According to HSEsol+SOC, V4NbC4 (I4/m) has a unit cell volume of 178.7 Å³ and a number of atoms in the cell of 18.

At the r2SCAN level, V3Co3Ni17P6 (R3m) shows a unit cell volume (hexagonal axes) of 972.7 Å³ and a number of formula units Z of 3.

According to HSE06, FeSbTe (P2_1/c) has a unit cell volume of 238.5 Å³ and a number of formula units Z of 4.

At the PBEsol level, Co2In3AgCu4 (Amm2) shows a unit cell volume (20 atoms) of 298.1 Å³.

At the MACE-MPA-0 (machine-learned potential) level, InGa (P-6m2) shows a unit cell volume of 46.60 Å³ and a number of formula units Z of 1.

According to PBEsol, Na4HCl3 (Pm-3m) has a unit cell volume (8 atoms) of 166.7 Å³ and a volume per atom of 20.83 Å³.

At the HSE06 level, MgZnTaN3 (Cc) shows a unit cell volume (24 atoms) of 310.8 Å³.

At the HISS level, Sr2CuAgZn (Cm) shows a unit cell volume (Z = 2) of 270.8 Å³ and a volume per atom of 27.08 Å³.

According to r2SCAN, HfCo3Si2 (P6/mmm) has a unit cell volume (Z = 1) of 74.46 Å³.

At the PET-OMAD-S (machine-learned potential) level, fluorite-type PtIn2 shows a unit cell volume (Z = 4) of 259.0 Å³.

At the HSE06 level, Au2HgSiSSe3 (Cm) shows a unit cell volume (Z = 2) of 420.3 Å³ and a volume per atom of 26.27 Å³.

At the RPBE level, CdMg2Se3 (P-3m1) shows a unit cell volume (Z = 1) of 137.1 Å³.

At the SevenNet-l3i5 (machine-learned potential) level, Au4TeSe5 (I4/m) shows a unit cell volume of 463.0 Å³ and a number of formula units Z of 2.

At the r2SCAN level, Ce3Si4 (Immm) shows a unit cell volume (14 atoms) of 315.6 Å³.

According to PBEsol, Ba2Pb2Hf3ZrO12 (P-4m2) has a unit cell volume of 284.7 Å³, a number of atoms in the cell of 20 and a volume per atom of 14.23 Å³.

According to r2SCAN, CsSmSe2 (R-3m) has a unit cell volume (hexagonal axes) of 408.0 Å³, a number of formula units Z of 3 and a volume per atom of 34.00 Å³.

At the LDA level, Cu2VS4 (P-42m) shows a unit cell volume of 133.3 Å³ and a number of formula units Z of 1.

At the MACE-MPA-0 (machine-learned potential) level, Pt3PdSi2 (Amm2) shows a unit cell volume (36 atoms) of 533.5 Å³.

At the LDA level, Sr4HfPbO8 (P2/m) shows a unit cell volume of 205.2 Å³, a number of formula units Z of 1 and a volume per atom of 14.66 Å³.

According to r²SCAN+rVV10, Pb2ZrTiO6 (I4mm) has a unit cell volume (20 atoms) of 267.6 Å³.

At the MS1 level, PbHg3ZnS5 (R3m) shows a unit cell volume (hexagonal axes, 30 atoms) of 794.1 Å³.

At the r²SCAN+rVV10 level, K5Zr8W44Bi8 (P4/mmm) shows a unit cell volume of 1489 Å³ and a number of atoms in the cell of 65.

According to PBEsol, LaPt2Si2 (P4/nmm) has a unit cell volume (10 atoms) of 178.9 Å³ and a volume per atom of 17.89 Å³.

At the r²SCAN+D3(BJ) level, HfZr5Se6 (P-62m) shows a unit cell volume of 267.3 Å³ and a number of formula units Z of 1.

At the r2SCAN level, CdNi2O4 (R-3m) shows a unit cell volume (hexagonal axes) of 456.5 Å³ and a number of atoms in the cell of 42.

At the Tersoff (force field) level, GeSi5 (I-4m2) shows a unit cell volume (12 atoms) of 245.2 Å³.

At the r²SCAN+rVV10 level, CsAlTi2O6 (C2/c) shows a unit cell volume (80 atoms) of 1105 Å³.

According to r²SCAN+U, Cu2MoO5 (I4_1/a) has a unit cell volume of 377.0 Å³ and a number of atoms in the cell of 32.

At the PBEsol level, AgCuAl (C2/m) shows a unit cell volume (Z = 4) of 172.2 Å³ and a volume per atom of 14.35 Å³.

At the r²SCAN+U level, NiTeO4 (P2_1/c) shows a unit cell volume of 132.2 Å³ and a number of formula units Z of 2.

According to PBEsol, MoPd2Au2 (P-3m1) has a unit cell volume (Z = 1) of 78.32 Å³ and a volume per atom of 15.66 Å³.

According to HSE06, In7N2P4As (R3m) has a unit cell volume (hexagonal axes) of 964.1 Å³ and a number of atoms in the cell of 42.